Computed values

With DFT (PBEsol), we obtain for Zr2Sn2FeCo (P4212) (remark: another spin order may be lower) a total spin moment of 1.26 μB/formula unit.

With r2SCAN+rVV10, we obtain for In3GaP4 (P-43m) a total magnetic moment of 0.00 μB per formula unit.

Calculations on Zr8Si9Te8 (P-4m2) with r2SCAN+rVV10 yield a total magnetic moment of 0.00 μB/formula unit.

With r2SCAN meta-GGA, we obtain for La2RhIr3P4 (P-4m2) a magnetic moment of 0.28 μB per formula unit.

With r2SCAN+rVV10, we obtain for Mn2RhPd (I4/mmm) a total magnetic moment of 0.00 μB per formula unit.

With r2SCAN meta-GGA, we obtain for Zr2Ru5Si3 (Cmc21) a magnetic moment of 0.00 μB per formula unit.

Calculations on Mg2ZrO3 (P21/m) with r2SCAN meta-GGA yield a magnetic moment of 0.00 μB/formula unit.

Calculations on monoclinic Pt3Si with r2SCAN meta-GGA yield a total magnetic moment of 0.00 μB per formula unit.

With r2SCAN meta-GGA, we obtain for Sr2Lu4Hg3O11 (R-3m) a total spin moment per formula unit of 0.00 μB.

With r2SCAN meta-GGA, we obtain for Na2CoMnF7 (Imma) (remark: another spin order may be lower) a net moment of 7.01 μB/formula unit.

With M11, we obtain for LiRuCl6 (R-3) (remark: not the ground state) a magnetic moment of 3.00 μB/formula unit.

With r2SCAN+rVV10, we obtain for NaWO2N (P212121) a net magnetic moment of 0.00 μB/formula unit.

With SCAN, we obtain for IrNiCu (P3m1) (remark: another spin order may be lower) a magnetic moment of 0.86 μB per formula unit.

With DFT (PBEsol), we obtain for Heusler Co2FeSn a total magnetic moment of 5.63 μB per formula unit.

Calculations on FeNi (Pm-3m) with MS2 yield a magnetic moment of 3.60 μB/formula unit.

With r2SCAN meta-GGA, we obtain for Li2Tl (Cmcm) a total magnetic moment of 0.00 μB per formula unit.

With r2SCAN+U+rVV10, we obtain for Cu2VO3(AsO4) (Cc) a total magnetic moment of 0.00 μB/formula unit.

With r2SCAN meta-GGA, we obtain for LiGeO2 (Pccn) a total spin moment of 0.00 μB per formula unit.

Calculations on Mn2Co3NiAu2N (Fmm2) with optB88-vdW (remark: another spin order may be lower) yield a magnetic moment of 9.76 μB per formula unit.

Calculations on dysprosium borate (DyBO3) (P212121) with DFT (PBE) (remark: 4f moments left out) yield a magnetic moment of 0.00 μB per formula unit.

With r2SCAN meta-GGA, we obtain for YTiN2 (R-3m) a total magnetic moment per formula unit of 0.00 μ_B.

With r2SCAN+U, we obtain for NaCrCl3 (C2/c) a total magnetic moment per formula unit of 4.0 μ_B.

With r2SCAN meta-GGA, we obtain for Lu2O3 (Pbcn) a net moment per formula unit of 0.00 μB.

With r2SCAN meta-GGA, we obtain for VTaSe4 (P2/c) (remark: another spin order may be lower) a net moment of 2.01 μB/formula unit.